{"formula": "defect chalcopyrite ZnGa2S4", "sg": "I-4", "case": "S-site F", "xc": "r2SCAN with HSE06 band edges", "ZPL (h⁺ capture at q = -1) [eV]": 2.19, "dFC (hole capture, initial charge state -1) [eV]": 1.26, "mean phonon energy Eph for capture of a hole by the -1 charge state [meV]": 20, "lower limit of the Huang-Rhys parameter for hole capture at q = -1": 64.2, "classical activation barrier to radiationless hole capture at a centre of charge -1 [eV]": 0.17, "PL peak position for radiative hole capture by the -1 charge state [eV]": 0.93}
{"formula": "LiScBr4 (lithium scandium bromide)", "sg": "P2/m", "xc": "r2SCAN+D3(BJ)", "remark": "without LO-TO splitting", "highest optical phonon frequency at Γ [cm⁻¹]": 326}
{"formula": "MgCd4Zn3Se8 (magnesium cadmium zinc selenide)", "sg": "P3m1", "xc": "CAM-B3LYP", "computed direct band gap [eV]": 4.277}
{"formula": "BaMnO4", "sg": "P212121", "xc": "r2SCAN+U", "average QTAIM atomic volume of Ba [Å³]": 23.3, "average QTAIM atomic volume of Mn [Å³]": 7.3, "average QTAIM atomic volume of O [Å³]": 15.2}
{"formula": "Cu2HgSnTe4 (copper mercury tin telluride)", "sg": "I-42m", "xc": "r2SCAN+rVV10", "ρ × λ (worst axis) [×10⁻¹⁶ Ω m²]": 925}
{"formula": "AgCuIn2Te4", "sg": "I-4", "case": "(101) surface, ending in Te over In and Te, from the bulk band edges", "xc": "HSE06", "surface ionisation energy [eV]": 5.36}
{"formula": "ordered Ge0.25Si0.75O2", "sg": "P3221", "case": "Ge antisite on the Si site, site 6c at 0.23 0.5 0.68, in the growth that favours it most", "xc": "r2SCAN with HSE06 band edges", "remark": "further charges may be stable", "defect formation energy ΔHD,q (q = 0, EF = EV) [eV]": 0.40}
{"formula": "intermetallic Sc2IrIn8", "sg": "P4/mmm", "xc": "a learned potential, harmonic, on a structure that the potential relaxed and DFT didn't", "lowest zone-center optical phonon frequency (MLIP, imaginary shown as negative) [cm⁻¹]": 52, "highest Γ-point phonon frequency without LO-TO splitting (machine-learning potential) [cm⁻¹]": 204, "lowest cell-doubling zone-boundary phonon frequency (MLIP, imaginary modes shown as negative) [cm⁻¹]": 24, "wavenumber of the largest imaginary mode from a machine-learned force field (written as negative, 0 if absent) [cm⁻¹]": 0, "MLIP maximum phonon frequency [cm⁻¹]": 217, "mean phonon frequency ⟨ω⟩ (MLIP) [cm⁻¹]": 120}
{"formula": "AgCd2AlS4 (silver cadmium aluminum sulfide)", "sg": "I-42m", "xc": "HSE06", "computed direct gap Eg^dir [eV]": 2.50}
{"formula": "InGa3NP2As", "sg": "Pmm2", "case": "+3% biaxial strain in the (001) plane", "xc": "r²SCAN", "remark": "without LO-TO splitting", "highest optical phonon frequency at Γ [cm⁻¹]": 544}
{"formula": "HoTiSi (holmium titanium silicide)", "sg": "P4/nmm", "xc": "r²SCAN", "magnetic moment at the holmium sites with 4f moments omitted [μ_B]": -0.14, "magnetic moment at the titanium sites with 4f moments omitted [μ_B]": 0.68}
{"formula": "Cs2Sn2O3", "sg": "R-3m", "case": "Ba substituting for Cs (site 2 of 2), 12.5% Ba", "xc": "rev-vdW-DF2", "computed largest energy gap near the Fermi level [eV]": 0.767, "computed E_LUMO − E_HOMO [eV]": 0.000}
{"formula": "Pnma GdAlO3(001) on P-3m1 SrMg2N2(10-11)", "xc": "r2SCAN+rVV10 with HSE06 band edges", "remark": "4f levels left out", "VBM of the film relative to the substrate [eV]": -2.78, "CBM of the film relative to the substrate [eV]": 1.11}
{"formula": "SrSeO4", "sg": "Cmcm", "xc": "r2SCAN shifted to the HSE06 gap", "index of refraction along a at a wavelength of 589 nm": 1.67, "index of refraction along b at a wavelength of 589 nm": 1.71, "refractive index along the c axis at 589 nm": 1.66}
{"formula": "amorphous La–O (40 at.% La and 60 at.% O)", "case": "O monovacancy, mean over sites", "xc": "HSE06", "remark": "this method missed its lab check; a learned potential made the glass", "vertical CTL (+1 → +2) vs. VBM [eV]": 2.63, "E_CBM − ε_vert(+1→+2) [eV]": 2.13, "vertical CTL (+1 → 0) vs. VBM [eV]": 4.60, "E_CBM − ε_vert(+1→0) [eV]": 0.18, "vertical CTL (0 → +1) vs. VBM [eV]": 3.36, "E_CBM − ε_vert(0→+1) [eV]": 1.40}
{"formula": "Sr2DyTaO6 (strontium dysprosium tantalum oxide)", "sg": "P21/c", "xc": "r2SCANh", "formation enthalpy [eV/atom]": -3.49}